Compound, Symmetry, Theory, Remark, Result
Cs2SnCl2At2, I4/mmm, PET-MAD-S 1.6 (machine-learned potential), -, cell volume 616.3 Å³; number of atoms in the cell 14; volume per atom 44.02 Å³
hexagonal Ti6AlBSb, "P-6, hexagonal", PET-OMat-S (machine-learned potential), -, conventional cell volume 146.5 Å³; number of formula units Z 1
cubic ordered Hf0.25Zr0.75C, "Pm-3m, cubic", PBEsol, -, cell volume 100.8 Å³; number of atoms in the cell 8; volume per atom 12.60 Å³
CuNiFeKrS4, C2/m, r²SCAN+rVV10, -, unit cell volume 1268 Å³; number of atoms in the cell 64
SrMgGe, P4/nmm, r2SCAN, -, cell volume 157.0 Å³; number of atoms in the cell 6
LaZn3Pt2, P6/mmm, PBEsol, -, unit cell volume (6 atoms) 106.2 Å³
orthorhombic AlMoCo2, "Cmmm, orthorhombic", PET-OMat-S (machine-learned potential), -, unit cell volume (Z = 2) 100.3 Å³
Mg3ZnO4, P4/mmm, MACE-MPA-0 (machine-learned potential), -, volume of the unit cell 78.38 Å³; number of atoms in the cell 8
tetragonal LiBa4Ga5Se12, "P-421c, tetragonal", LDA, -, volume of the conventional unit cell (Z = 2) 1148 Å³
Bi2FeAlO6, P4/mmm, MS0, doubtful, cell volume 107.4 Å³; number of formula units Z 1
Ni2CuAl, Pmmm, MACE-MPA-0 (machine-learned potential), -, unit cell volume (4 atoms) 46.80 Å³; volume per atom 11.70 Å³
monoclinic Al2CrN3, "C2/m, monoclinic", PET-OMat-S (machine-learned potential), -, volume of the unit cell 103.4 Å³; number of atoms in the cell 12; volume per atom 8.614 Å³
triclinic Ba23Sr6ZnO30, "P1, triclinic", PBE0, -, volume of the conventional unit cell (Z = 1) 1213 Å³
TiFeCo4, F-43m, r2SCAN, doubtful, cell volume V 287.5 Å³; number of atoms in the cell 24; volume per atom 11.98 Å³
rhombohedral In2ZrBr6, "R-3, rhombohedral", rev-vdW-DF2, -, conventional cell volume (hexagonal axes) 869.2 Å³; number of atoms in the cell 27; volume per atom 32.19 Å³
monoclinic Ba2PbGe, "C2, monoclinic", PET-OMat-S (machine-learned potential), -, unit cell volume 309.6 Å³; number of atoms in the cell 8
rhombohedral Bi2Se3, "R-3m, rhombohedral", GFN1-xTB (tight binding), -, "conventional cell volume (hexagonal axes, 15 atoms) 385.3 Å³"
Cd2Ge2P3As, C2, PET-MAD-S 1.6 (machine-learned potential), -, unit cell volume 370.2 Å³; number of atoms in the cell 16
PbTcO3, R-3c, r2SCAN, -, unit cell volume (hexagonal axes) 378.6 Å³; number of formula units Z 6; volume per atom 12.62 Å³
HfNi4As2, P42/mnm, r2SCAN, -, conventional cell volume 182.3 Å³; number of atoms in the cell 14
Zn6S2Te3Se, P1, PET-MAD-S 1.6 (machine-learned potential), -, unit cell volume 291.5 Å³; number of atoms in the cell 12; volume per atom 24.29 Å³
orthorhombic InCrO3, "Pnma, orthorhombic", r2SCAN, -, unit cell volume (20 atoms) 209.6 Å³
orthorhombic Ta5W, "Cmmm, orthorhombic", PBEsol, -, volume of the unit cell 207.3 Å³; number of atoms in the cell 12; volume per atom 17.28 Å³
triclinic Sr16Ge3As2Te7, "P1, triclinic", r²SCAN+rVV10, -, unit cell volume (28 atoms) 932.1 Å³; volume per atom 33.29 Å³